Computed values

Crystal, Space group, Theory, Result
CsInF4·2H2O, No. 15, r2SCAN, electron effective mass mn* (density of states) 0.56 mₑ; conduction-band effective DOS at 300 K 1e+19 per cm³; CB1–CB2 separation 1.86 eV; mh* 9.2 mₑ; effective hole mass for density of states calculations 7.2 mₑ; Nv at 300 K 4.9e+20 per cm³
Ba4RhI2Cl, P2/m, r2SCAN+rVV10, imaginary part of the dielectric constant due to interband transitions at 0.5 eV 11; imaginary part of the dielectric constant due to interband transitions at 0.75 eV 4.9; imaginary part of the dielectric constant due to interband transitions at 1 eV 2.6; imaginary part of the dielectric constant due to interband transitions at 1.25 eV 2.1; imaginary part of the dielectric constant due to interband transitions at 1.5 eV 2.5; imaginary part of the dielectric constant due to interband transitions at 2 eV 5.3